r2SCAN run on Heusler Ni2TiGa (Fm-3m), (100) surface, ending in 2 Ni over TiGa finished: work function = 4.61 eV
r2SCAN run on Ag1 Ir1 La2 Mg4 (Amm2, No. 38) (remark: metallic, and in good metals electrons carry most of the heat) finished: bulk over shear modulus = 2.76, longitudinal sound speed = 3.78 km/s, transverse sound speed = 1.87 km/s, mean sound speed = 2.10 km/s, Debye temperature = 217 K, minimum lattice thermal conductivity = 0.50 W/(m K)
HSE06 + spin-orbit coupling run on GaN/AlN interface (substrate: Al0.3125Ga0.6875N(10−10)) finished: electron barrier from the first layer into the second = 1.16 eV, calculated first layer's gap = 3.33 eV, calculated second layer's gap = 5.32 eV [experimental value: the interface of AlN with GaN (zincblende): conduction band offset 1.4 eV (in size, at Gamma point)]
HSE06 run on leucophane (NaCaBeSi2O6F) finished: calculated band gap = 7.30 eV
r2SCAN run on amorphous Sc2O3, Sn on Sc's site, mean over sites, Fermi level at the valence band's top, against grey Sn and hcp Sc (remark: the same calculation in HSE06 failed its lab check; a learned potential made the glass) finished: formation energy (charge +1) = 3.49 eV, formation energy (charge 0) = 6.91 eV, formation energy (charge -1) = 9.33 eV
optB88-vdW run on Co4 Cu2 Ni3 Pt3 (I4/mmm, No. 139) (remark: doubtful: it includes the strain energy of another functional's geometry) finished: energy of mixing from Co2Pt3Cu and Co2Ni3Cu in the P4/mmm structure = -19.78 meV/atom
PBEsol run on Er1 Pt2 Zn3 (P6/mmm, No. 191) (remark: doubtful: the run may have ended in a false, metastable or unconverged electronic or spin state) finished: density of states within about 0.2 eV of the Fermi level = 3.231 states/eV per atom, spin polarisation near the Fermi level = -87.50 %
r2SCAN run on Pt1 Ru1 Zr6 (I4/mmm, No. 139) finished: field gradient Vzz (Ru) = -7.70 ×10²¹ V/m², field gradient's asymmetry (Ru) = 0.00, quadrupole coupling size (Ru) = 85.7 MHz, highest NQR line (Ru) = 25.7 MHz
r2SCAN run on In1 Ir1 Pd1 Zn1 (Pmmm, No. 47) finished: electrons per atom (filled shells, In 5s) = 1.1, band centre from the Fermi level (filled shells, In 5s) = -7.05 eV, electrons per atom (filled shells, In 5p) = 2.3, band centre from the Fermi level (filled shells, In 5p) = -4.42 eV
r2SCAN+rVV10 run on Cs2 Te2 Zn1 (Ibam, No. 72) finished: electron effective mass = 0.92 m_e
r2SCAN run on Ni2Ru2Ir (P21/m) finished: permittivity at 633 nm (ε1) = -14, permittivity at 633 nm (ε2) = 44
r2SCAN run on Ag1 Ca4 Mg3 (P4/mmm, No. 123) finished: elastic constant (C11) = 40.4 GPa, elastic constant (C12) = 22.7 GPa, elastic constant (C13) = 24.5 GPa, elastic constant (C33) = 36.6 GPa, elastic constant (C44) = 22.9 GPa, elastic constant (C66) = 22.8 GPa
r2SCAN run on MgHf2Co2Ir2Al (P-4m2) finished: resistivity times mean free path along worst axis = 20.8 ×10⁻¹⁶ Ω m²
PET-MAD-S 1.6 (machine-learned potential) run on Mg2 N3 Ta1 (C2/m, No. 12) finished: bulk modulus = 189 GPa
r2SCAN+rVV10 with HSE06 band edges run on Na(110) on thortveitite-type Y2Si2O7(110) finished: electron barrier = 1.16 eV
HSE06 run on wurtzite gallium nitride (P6_3mc, No. 186), calcium–carbon complex (Ca_Ga–C_N) finished: metastable transition level above valence band (+3/+2) = 0.49 eV, metastable transition level below conduction band (+3/+2) = 2.71 eV, metastable transition level above valence band (+2/+1) = 1.11 eV, metastable transition level below conduction band (+2/+1) = 2.09 eV, metastable transition level above valence band (+1/0) = 0.79 eV, metastable transition level below conduction band (+1/0) = 2.41 eV
r2SCAN run on D019 MoCo3 (P6_3/mmc, No. 194), silver atom occupying a cobalt lattice site (Ag_Co), 1 out of 18 finished: lattice constant a = 5.089 Å, lattice constant c = 4.167 Å, mean distance from the doped site to its 12 nearest neighbours = 2.609 Å, change in volume per atom = 2.920 %
r2SCAN run on ScAl3 (R-3m) finished: resistivity at 300 K (a) = 14 μΩ cm, resistivity at 300 K (c) = 16 μΩ cm
HSE06 run on Ge1 Li1 P1 Se1 (R3m, No. 160) finished: volume = 21.4 Å³/atom
r2SCAN+D3(BJ) run on tetracyanoethylene (P2_1/c, No. 14), +1.6% equibiaxial strain in (010) finished: longest distance from C to its first shell of neighbours = 1.418 Å, strain normal to the (010) plane = -1.257 %
r2SCAN+U run on C2 Cr1 O6 Rb1 (R-3, No. 148) finished: other spins edge below the valence band top = 0.49 eV, other spins edge above the conduction band bottom = 0.71 eV
LDA run on LaNi4Ag (F-43m), on the lattice of LaPt4Ag finished: density of states within about 0.2 eV of the Fermi level = 1.391 states/eV per atom, spin polarisation near the Fermi level = -10.88 %, largest spin moment on one atom = 0.121 μB
r2SCAN run on Ga1 Ni4 Zn1 (C2/m, No. 12) finished: absorption of a small sphere in water (400 to 700 nm) = 23 μm²/μm³, absorption of a small sphere in water (700 to 1350 nm) = 5.3 μm²/μm³
r2SCAN run on β1-K2ThF6, evaluated at temperature T = 300 K finished: median speed (heat carriers along the best direction) = 2.3 km/s, median lifetime (heat carriers along the best direction) = 2.2 ps
r2SCAN run on iron mercury thiocyanate (I-4, No. 82) finished: elastic constant (C11) = 27.0 GPa, elastic constant (C12) = 6.0 GPa, elastic constant (C13) = 6.5 GPa, elastic constant (C33) = 6.1 GPa, elastic constant (C44) = 4.9 GPa, elastic constant (C66) = 2.8 GPa
r2SCAN+rVV10 run on cadmium diarsenide (Pna2_1, No. 33) finished: mean Bader charge (Cd) = 0.54 e, mean Bader charge (As) = -0.27 e
r2SCAN run on Ca3 N8 Ta3 W1 (R-3m, No. 166) finished: mean Bader basin volume (Ca) = 11.5 Å³, mean Bader basin volume (Ta) = 10.4 Å³, mean Bader basin volume (W) = 10.6 Å³, mean Bader basin volume (N) = 13.9 Å³
HSE06 run on Nb1 O6 Rb1 W1 (Imma, No. 74) finished: calculated band gap = 4.09 eV
PBEsol run on Ti2Ta4N3 (Cm) finished: formation energy = -1.22 eV/atom
r2SCAN run on Ca2SeS (R-3m) finished: field gradient Vzz (S) = -0.65 ×10²¹ V/m², field gradient's asymmetry (S) = 0.00, quadrupole coupling size (S) = 1.10 MHz, highest NQR line (S) = 0.548 MHz
r2SCAN run on wurtz-stannite Ag2CdSiS4 (110), outermost layer Cd, subsurface S finished: surface energy = 0.27 J/m2
r2SCAN run on K3 O9 S3 Sb7 (P6_3, No. 173) finished: elastic constant (C11) = 39.7 GPa, elastic constant (C12) = 24.4 GPa, elastic constant (C13) = 16.4 GPa, elastic constant (C33) = 74.6 GPa, elastic constant (C44) = 17.3 GPa